r2SCAN+rVV10 with HSE06 band edges run on Mo0.75W0.25Te2 on PtS2 finished: barrier height for electrons going from PtS2 to Mo0.75W0.25Te2 = 0.495 eV